Zr₄C₂SbSe (P6̄m2) was studied in DFT (r2SCAN), where its phonon cutoff energy equals 66 meV.